Calculated properties

When Pt5Cu3 in R-3m, #166 is calculated with r2SCAN meta-GGA (remark: metallic, and in good metals electrons carry most of the heat), the Pugh's ratio B/G is 2.68, the v_l is 4.50 km s⁻¹, the transverse elastic wave velocity v_t is 2.25 km s⁻¹, the average sound velocity is 2.52 km s⁻¹, the Debye temperature (Θ_D) is 311 K and the minimal lattice thermal conductivity (k_min) is 0.86 W/(m·K).

When Mg2Pd4GaSn in R-3m, #166 is calculated with r2SCAN meta-GGA (remark: metallic, and in good metals electrons carry most of the heat), the Pugh's ratio B/G is 2.81, the v_l is 4.68 km s⁻¹, the transverse elastic wave velocity v_t is 2.30 km s⁻¹, the average sound velocity is 2.58 km s⁻¹, the Debye temperature (Θ_D) is 306 K and the minimal lattice thermal conductivity (k_min) is 0.82 W/(m·K).

We ran r2SCAN+rVV10 on K3CuP2S7 in P21/c, #14 and found that its Pugh's ratio B/G is 3.07, its v_l is 3.63 km s⁻¹, its transverse elastic wave velocity v_t is 1.73 km s⁻¹, its average sound velocity is 1.94 km s⁻¹, its Debye temperature (Θ_D) is 199 K and its minimal lattice thermal conductivity (k_min) is 0.47 W/(m·K).

When Sr2Mg5Al5 in Pmmm, #47 is calculated with r2SCAN meta-GGA (remark: metallic, and in good metals electrons carry most of the heat), the Pugh's ratio B/G is 1.37, the v_l is 5.92 km s⁻¹, the transverse elastic wave velocity v_t is 3.60 km s⁻¹, the average sound velocity is 3.98 km s⁻¹, the Debye temperature (Θ_D) is 414 K and the minimal lattice thermal conductivity (k_min) is 0.89 W/(m·K).